{"formula": "Cu2O (cuprous oxide)", "sg": "Imma", "xc": "r2SCAN", "Im ε_inter at ħω = 0.5 eV": 3.9, "Im ε_inter at ħω = 0.75 eV": 3.6, "Im ε_inter at ħω = 1 eV": 3.3, "Im ε_inter at ħω = 1.25 eV": 3.1, "Im ε_inter at ħω = 1.5 eV": 3.6, "Im ε_inter at ħω = 2 eV": 4.0}
{"formula": "Ho2Si4CN6", "sg": "P21/c", "case": "B on C's site", "xc": "HSE06", "remark": "4f levels left out", "(+2/+1) double donor level above the valence band [eV]": 0.02, "(+2/+1) double donor level below the conduction band [eV]": 4.40, "(+1/0) donor level above the valence band [eV]": 0.61, "(+1/0) donor level below the conduction band [eV]": 3.82, "(0/-1) acceptor level above the valence band [eV]": 1.09, "(0/-1) acceptor level below the conduction band [eV]": 3.33}
{"formula": "MnNiAs6", "sg": "C2/m", "xc": "r2SCAN", "ħω_p [eV]": 2.91, "r.m.s. Fermi speed [×10⁵ m/s]": 3.73, "product of resistivity and mean free path [×10⁻¹⁶ Ω m²]": 23.9, "plasma frequency along the direction where it is lowest [eV]": 2.77, "ωp,max [eV]": 3.10, "product of resistivity and electron mean free path along the most favourable axis [×10⁻¹⁶ Ω m²]": 21.3}
{"formula": "BaTi2O5 (barium dititanate)", "sg": "Pnma", "case": "carbon on the oxygen site, site 4c at 0.33 0.25 0.07", "xc": "r²SCAN with HSE06 band edges", "remark": "further charges may be stable", "(+4/+3) transition level above the valence band [eV]": 2.18, "(+4/+3) transition level below the conduction band [eV]": 2.36, "(+3/+2) triple donor level above the valence band [eV]": 2.51, "(+3/+2) triple donor level below the conduction band [eV]": 2.03, "(+2/-1) transition level above the valence band [eV]": 3.04, "(+2/-1) transition level below the conduction band [eV]": 1.50}
{"formula": "NaAgTiCl6", "sg": "P312", "xc": "r²SCAN+rVV10", "energy above the convex hull [meV atom⁻¹]": 31, "E_coh per atom [eV atom⁻¹]": 3.55, "density [g cm⁻³]": 3.00}
{"formula": "SrZn2", "sg": "P63/mmc", "xc": "r2SCAN", "real permittivity ε′ at 633 nm": -3.5, "imaginary relative permittivity (2nk) at 633 nm": 21}
{"formula": "Pt4Bi3SbAs4", "sg": "R3", "xc": "PBEsol", "ΔHf [eV atom⁻¹]": -0.4}
{"formula": "CaBi2O(PO4)2", "sg": "Pnma", "xc": "r²SCAN shifted to the HSE06 gap", "n∞": 1.92, "high-frequency dielectric constant": 3.68, "index of refraction at 589 nm": 1.96, "double refraction at long wavelengths": 0.083, "birefringence Δn at 589 nm": 0.087, "reciprocal dispersive power": 29}
{"formula": "C7H6S5", "sg": "P-1", "xc": "r²SCAN with spin–orbit coupling", "spin-splitting energy ΔE (VB) [meV]": 0.00, "valence-band linear Rashba/Dresselhaus spin-splitting coefficient [eV Å]": 0.00, "SOC-induced conduction-band spin splitting [meV]": 0.00, "linear spin-splitting coefficient of the conduction band [eV Å]": 0.00}
{"formula": "Ra2AsI", "sg": "R-3m", "case": "-1% uniaxial strain along [11-20]", "xc": "PET-MAD-S 1.6 (machine-learned potential)", "strain energy Es [meV atom⁻¹]": 0.423, "uniaxial stress (tension positive) [GPa]": -0.264}
{"formula": "VSiO3", "sg": "C2/c", "xc": "r²SCAN+U", "single-crystal elastic constant C46 [GPa]": -3.8}
{"formula": "CaMgGa3", "sg": "I-4m2", "xc": "AM05", "ΔHf [eV atom⁻¹]": -0.4}
{"formula": "Nd2CoPtO6", "sg": "P2_1/c", "xc": "r²SCAN+U", "remark": "Some of its fitted couplings may be false, so none of these values can be relied on", "mean combined spin moment of each Co atom and the polarization it induces [Bohr magnetons]": 3}
{"formula": "C4H2CsN3O4", "sg": "P2_1/c", "xc": "r²SCAN+rVV10", "Pugh's ratio B/G": 2.53, "longitudinal elastic wave velocity (vl) [km/s]": 3.46, "shear sound velocity [km/s]": 1.76, "average sound velocity [km/s]": 1.97, "T_Debye [K]": 256, "minimal lattice thermal conductivity (k_min) [W/mK]": 0.74}
{"formula": "Pm6WO12", "sg": "R-3", "xc": "r2SCAN", "remark": "4f levels left out", "energy above the convex hull [meV atom⁻¹]": 0.0, "density [g cm⁻³]": 7.34, "spin-orbit-corrected formation energy per atom [eV atom⁻¹]": -3.473}
{"formula": "MgCd2Se3", "sg": "Cc", "xc": "r²SCAN+rVV10", "rigidity modulus [GPa]": 15, "Young's modulus of elasticity [GPa]": 42}
{"formula": "SbAs3", "sg": "Pmmn", "xc": "r2SCAN", "free-carrier plasma energy without interband screening [eV]": 2.53, "minimum unscreened ħω_p over polarizations [eV]": 1.27, "first (lowest) plasmon energy [eV]": 17.61, "absorptance averaged over the solar spectrum in the opaque limit [%]": 41, "bandwidth of hyperbolic dispersion [eV]": 0.65}
{"formula": "Zr2Ta2SiGe", "sg": "Imma", "xc": "LDA", "density of states N(E) averaged over approximately EF ± 0.4 eV [states/eV per atom]": 0.432}
{"formula": "NiAs-type IrSn", "xc": "PBEsol", "density of states N(E) averaged over approximately EF ± 0.2 eV [states/eV per atom]": 0.393, "mean magnitude of the group velocity on the Fermi surface [10⁵ m/s]": 7.956, "GH [GPa]": 59.54, "VRH Young's modulus [GPa]": 160.4, "stiffness matrix element C11 [GPa]": 209.0, "stiffness matrix element C12 [GPa]": 149.8}
{"formula": "Ni2FeTe6", "sg": "C2/m", "xc": "r²SCAN+rVV10", "ρ × λ (worst axis) [×10⁻¹⁶ Ω m²]": 39.2}
{"formula": "BiOF (bismuth oxyfluoride)", "sg": "Pnma", "xc": "r²SCAN+rVV10", "root-mean-square displacement of Bi along one axis at 0 K [Å]": 0.031, "root-mean-square displacement of O along one axis at 0 K [Å]": 0.057, "root-mean-square displacement of F along one axis at 0 K [Å]": 0.073}
{"formula": "Mn5In3O12", "sg": "P1", "xc": "r²SCAN+U", "rigidity modulus [GPa]": 70.9, "Young's modulus of elasticity [GPa]": 187, "ν": 0.32, "density [g cm⁻³]": 6.34, "hydrostatic bulk modulus [GPa]": 165, "universal anisotropy factor AU": 0.44}
{"formula": "Rb2PdI2Br4", "sg": "I4/mmm", "xc": "r²SCAN with spin–orbit coupling", "remark": "The undoped crystal's own electrons and holes change the coefficient by 10 μV/K or more up to 10¹⁸ per cm³ at 300 K, up to 10¹⁹ at 600 K and up to 10²⁰ at 900 K, and the second set's often at heavier doping and lower temperature too. Those values, of which some even have their sign reversed, hang on the gap, and on giving electrons and holes the same relaxation time. r2SCAN usually makes a gap too narrow. HSE06 gives these bands a gap of 0.85 eV", "intrinsic σ/τ along the a axis at 300 K [×10¹⁸ per Ω m s]": 0.0022, "intrinsic σ/τ along the a axis at 600 K [×10¹⁸ per Ω m s]": 0.097, "intrinsic σ/τ along the a axis at 900 K [×10¹⁸ per Ω m s]": 0.42, "relaxation-time-normalized electrical conductivity of the undoped crystal parallel to the c axis at 300 K [×10¹⁸ per Ω m s]": 0.025, "relaxation-time-normalized electrical conductivity of the undoped crystal parallel to the c axis at 600 K [×10¹⁸ per Ω m s]": 1.3, "relaxation-time-normalized electrical conductivity of the undoped crystal parallel to the c axis at 900 K [×10¹⁸ per Ω m s]": 6.8}
{"formula": "NaI·2H2O", "sg": "P-1", "case": "conduction electrons", "xc": "HSE06 with spin–orbit coupling", "Seebeck coefficient at 900 K and a carrier concentration of 1e+18 cm⁻³ [μV/K]": -515, "Seebeck coefficient at 900 K and a carrier concentration of 1e+19 cm⁻³ [μV/K]": -319, "Seebeck coefficient at 900 K and a carrier concentration of 1e+20 cm⁻³ [μV/K]": -141}